First-principles data

At the r²SCAN level, Ba3Bi2O6 (P-1) shows a conduction-band effective mass of 3.20 mₑ. According to HSE06, tetragonal LiAg2TaSe4 (P-42m) has a conduction-band effective mass of 1.07 mₑ. According to HLE17, CaF2 (Pnma) has a conduction-band effective mass of 1.64 mₑ. At the r2SCAN+U level, monoclinic K2ScCrO4 (P2/m) shows a conduction-band effective mass of 2.20 mₑ. At the r2SCAN+rVV10 level, trigonal Rb3HgGe2Br9 (P-3m1) shows a conduction-band effective mass of 0.18 mₑ. According to r²SCAN, rhombohedral CaBeAsH (R-3m) has a conduction-band effective mass of 0.46 mₑ. At the r²SCAN level, Pb2HgO2BrCl (Cm) shows a conduction-band effective mass of 0.61 mₑ. At the r²SCAN level, CsTaTeO6 (P312) shows a conduction-band effective mass of 0.72 mₑ. According to r2SCAN+rVV10, tetragonal K2PI5 (I4mm) has a conduction-band effective mass of 0.51 mₑ. At the r²SCAN level, monoclinic TmNbO4 (C2/c) shows a conduction-band effective mass of 2.10 mₑ. At the HSE06 level, SiSe2 (C2221) (remark: doubtful) shows a conduction-band effective mass of 1.00 mₑ. According to HLE17, rhombohedral NaCdBr3 (R-3) has a conduction-band effective mass of 0.46 mₑ. According to AK13, orthorhombic Li3H2F (Immm) has a conduction-band effective mass of 0.89 mₑ. At the BEEF-vdW level, cubic H8N2ClF (F-43m) shows a conduction-band effective mass of 0.48 mₑ. At the r2SCAN+rVV10 level, tetragonal CsRb(SeH)2 (I4/m) shows a conduction-band effective mass of 0.42 mₑ. According to r²SCAN, K4Y3BiO8 (R-3m) has a conduction-band effective mass of 1.60 mₑ.